First-principles data

Crystal & Symmetry & Theory & Relative contribution of phonon coherences to the lattice thermal conductivity at room temperature (BTE, r2SCAN+U) [%] & Mean phonon Γ/ω at room temperature (r2SCAN+U BTE) [%] \\
\hline
Ni2SiO4 & Fd-3m & Boltzmann equation in r2SCAN+U & 1.62 & 0.97 \\
TiCl2F & Immm & Boltzmann equation in r2SCAN+U+rVV10 & 1.84 & 2.24 \\